With HSE06+D3, we obtain for Hf3SnSe8 in P2/m, No. 10 a volume of the conventional unit cell of 313.1 Å³ and a number of formula units Z of 1. With DFT-r2SCAN, we obtain for Ga3Al2As5 in R3m, No. 160 a cell volume V (hexagonal axes) of 684.5 Å³ and a number of atoms in the cell of 30. Calculations on HfPt7Si2 in I4/mmm with DFT-r2SCAN yield a unit-cell volume of 313.6 Å³, a number of atoms in the cell of 20 and a volume per atom of 15.68 Å³. Calculations on BeAl2C2 in P-4m2, No. 115 with DFT-r2SCAN yield a cell volume V (Z = 1) of 51.30 Å³ and a volume per atom of 10.26 Å³. Calculations on InSnS3 in P-31m, No. 162 with BEEF-vdW yield a unit cell volume (Z = 2) of 271.9 Å³ and a volume per atom of 27.19 Å³. Calculations on MgNa2SnSe4 in I-4, No. 82 with DFT-PBEsol yield a unit cell volume of 457.1 Å³, a number of formula units Z of 2 and a volume per atom of 28.57 Å³. Calculations on Ni6BP2 in I4/mmm with DFT-r2SCAN yield a cell volume V of 196.4 Å³ and a number of formula units Z of 2. Calculations on La4Co2PdAuC2 in I4/mmm, No. 139 with mBEEF yield a cell volume (20 atoms) of 406.4 Å³. With DFT-PBEsol, we obtain for CuAu-ordered Ga2PAs a cell volume (4 atoms) of 85.32 Å³. Calculations on GeBr2F2 in C2/c with r2SCAN+rVV10 yield a unit cell volume (20 atoms) of 480.2 Å³. Calculations on Cs3BiO4 in Imm2 with DFT-PBEsol yield a cell volume of 437.2 Å³ and a number of formula units Z of 2. Calculations on GdOBr in Pmmn with DFT-PBE yield a cell volume of 167.2 Å³, a number of atoms in the cell of 6 and a volume per atom of 27.87 Å³.